First-principles data

Calculations on NiMg30YO32 [P4/mmm] with r²SCAN+U (remark: the magnetic order is undecided) yield a total spin moment of 1.00 μB per formula unit.
With r2SCAN, we obtain for CoRh2Al4 [P4/mmm] a total spin moment of 0.00 μB per formula unit.